Task: estimate the r2SCAN result for the (10-10) surface of Zr3O in R32 (ending in Zr3O over Zr3O).
Answer: outward shift δz of outer O atoms with respect to mid-slab -0.11 Å

Q: What does r2SCAN give for the (0001) surface of LaCrGe3 in P63/mmc (ending in half a plane of Cr over LaGe3 and Cr)?
A: The outward shift δz of outer Cr atoms with respect to mid-slab is -0.28 Å.

Q: What does r²SCAN+U give for the (100) surface plane of Cu2Mn3O8 in C2/m (Cu-terminated, with 2 O beneath)?
A: The outward shift δz of outer Cu atoms with respect to mid-slab is -0.70 Å.

Task: estimate the r2SCAN result for the (131) surface plane of Fe5B6 in Cmmm (B-terminated, with Fe2B2 beneath).
Answer: outward shift δz of outer B atoms with respect to mid-slab 0.00 Å

Task: estimate the r2SCAN result for the (010) surface plane of TiSi in Cmcm (Ti-terminated, with Si beneath).
Answer: outward shift δz of outer Ti atoms with respect to mid-slab -0.20 Å

Q: What does r2SCAN give for the (10-14) surface of SrTi(BO3)2 in R-3 (ending in O over O and B)?
A: The outward shift δz of outer O atoms with respect to mid-slab is -0.31 Å.

Q: What does r2SCAN give for the (21-30) surface plane of wurtzite GaP in P6_3mc (GaP-terminated, with GaP beneath)?
A: The outward shift δz of outer Ga atoms with respect to mid-slab is -0.48 Å and the outward shift δz of outer P atoms with respect to mid-slab is 0.16 Å.

Task: estimate the r2SCAN result for the (10-10) surface of TmAuIn in P-62m (ending in half a plane of TmAuIn over In).
Answer: outward shift δz of outer Tm atoms with respect to mid-slab -0.32 Å, outward shift δz of outer In atoms with respect to mid-slab 0.45 Å and outward shift δz of outer Au atoms with respect to mid-slab -0.21 Å

Q: What does r²SCAN+rVV10 give for the (100) surface plane of C20H26CoF8N4O10 in P-1 (H-terminated, with H (out of OH), C, CH, a half layer of H, N, C (out of CH2), N (out of CN), H, a half layer of C4H4, C (out of CN), 2 H (out of CH2), a half layer of H, H, 2 H, O (out of OH), 2 O and F beneath)?
A: The outward shift δz of outer H atoms with respect to mid-slab is -3.57 Å.

Task: estimate the r2SCAN result for the (001) surface plane of LaBN2 in P-1 (LaN-terminated, with N beneath).
Answer: outward shift δz of outer La atoms with respect to mid-slab -0.11 Å and outward shift δz of outer N atoms with respect to mid-slab -0.47 Å

Task: estimate the r2SCAN result for the (010) surface plane of Y2IrGe2 in C2/m (Y2IrGe2-terminated, with Y2IrGe2 beneath).
Answer: outward shift δz of outer Ir atoms with respect to mid-slab -0.13 Å

Task: estimate the r2SCAN result for the (012) surface plane of MnFeB2 in P2_1/m (terminated by 2 B, with MnFe beneath).
Answer: outward shift δz of outer B atoms with respect to mid-slab -0.04 Å

Q: What does r2SCAN give for the (001) surface plane of ThP2 in Pnma (ThP-terminated, with P beneath)?
A: The outward shift δz of outer P atoms with respect to mid-slab is -0.05 Å.

Task: estimate the r2SCAN result for the (110) surface plane of Ca2Pt6B in Fm-3m (terminated by 2 Pt, with Ca2Pt2B beneath).
Answer: outward shift δz of outer Pt atoms with respect to mid-slab -0.20 Å

Q: What does r2SCAN give for the (110) surface of ScRhZn4 in F-43m (ending in half a plane of Zn over ScRhZn2)?
A: The outward shift δz of outer Zn atoms with respect to mid-slab is -0.01 Å.

Task: estimate the r2SCAN result for the (100) surface plane of Nb5Pd4P4 in I4/m (P-terminated, with Nb and NbPd beneath).
Answer: outward shift δz of outer P atoms with respect to mid-slab -0.07 Å